AlB4Dy (Cmmm) by DFT (r2SCAN) -> r2SCAN square-wire resistivity ρ (w = 8 nm, T = 300 K) 17.5 μΩ·cm
In3Ir2Sr2 (C2/m) by DFT (r2SCAN) -> second-order elastic constant C44 66.5 GPa, second-order elastic constant C55 33.1 GPa, second-order elastic constant C66 29.2 GPa, second-order elastic constant C15 1.6 GPa, second-order elastic constant C25 10.9 GPa, second-order elastic constant C35 16.5 GPa